- sillenite TiBi12O20, neutral oxygen vacancy, 24f site at (0.01, 0.37, 0.75), O-rich conditions: r²SCAN ΔE_f 3.3 eV
- ErBi2O4Cl (P4/mmm), Cr on Er's site, in the growth that favours it most: r2SCAN with HSE06 band edges defect formation energy E^f for a mid-gap Fermi level 1.58 eV
- CrMn2Se6 (C2/m): r2SCAN+rVV10 elastic stiffness constant C11 45.1 GPa, elastic stiffness constant C12 26.8 GPa, elastic stiffness constant C13 39.8 GPa, elastic stiffness constant C22 94.5 GPa, elastic stiffness constant C23 25.5 GPa, elastic stiffness constant C33 53.9 GPa
- O1-nickel(IV) oxide (P-3m1): PET-MAD-S 1.6+D3(BJ) (machine-learned potential) min. optical phonon freq. at Γ (imag. as negative) 527.9 1/cm
- ZnPt4Ti2Mg (R-3m): r²SCAN principal EFG component V_zz at the Mg site -0.06 ×10²¹ V/m², Mg quadrupolar asymmetry parameter η_Q 0.00, unsigned quadrupole coupling constant (QCC) of Mg 0.284 MHz, highest-frequency Mg NQR line 0.085 MHz, principal EFG component V_zz at the Ti site 0.30 ×10²¹ V/m², Ti quadrupolar asymmetry parameter η_Q 0.00
- CuAu-ordered copper indium ditelluride, T/K = 300: r2SCAN+rVV10 lattice thermal conductivity κ_L 8.3 W/(m K), lattice contribution to thermal conductivity in the isotopically pure limit 8.4 W/(m K), lattice thermal conductivity κ_L for 100 nm grains 4.2 W/(m K), lattice thermal diffusivity 6.1 mm²/s, C_V/V 1.35 MJ/(m³ K), anharmonic phonon linewidth as a percentage of phonon frequency (weighted by heat capacity) 1.5 [experiment: CuInTe2 (chalcopyrite, I-42d): thermal conductivity = 4.9 W/(m K) (300 K)]
- In3Au2 (P-3m1): vdW-DF-cx (remark: doubtful: it includes the strain energy of another functional's geometry) E_f -0.1 eV atom⁻¹
- MnAmSe2O6Cl (P-1): r2SCAN+U width of the fully spin-polarized energy window below the VBM 1.72 eV, energy separation between the spin-up and spin-down conduction band minima 2.32 eV
- Ti3Au on diamond(110): r2SCAN with HSE06 band edges (remark: this method failed its lab check) barrier height Φ_Bn 4.41 eV, barrier height Φ_Bp 0.89 eV
- Cmcm Fe3Al2Si4(010) on Pm-3m ThRh3(110): r2SCAN+rVV10 work of separation (WoS) 5.07 J/m², shortest interatomic distance across the interface 2.29 Å
- Mg6Hg3SeS5Te3 (P31m): PET-OMat-S (machine-learned potential) Voigt–Reuss–Hill shear modulus 15.50 GPa, Young's modulus (Voigt–Reuss–Hill average) 41.59 GPa, highest zone-center phonon frequency of the computed cell 314.6 1/cm, energy relative to the composition-weighted average of HgMg2Se2Te and HgMg2S2Te in their P3m1 forms -1.287 meV/atom, ν (Hill average) 0.341, polycrystalline longitudinal sound velocity 3.769 km/s
- Cu15Ni2Sr2 (R-3m): r²SCAN E_f 0.0 eV atom⁻¹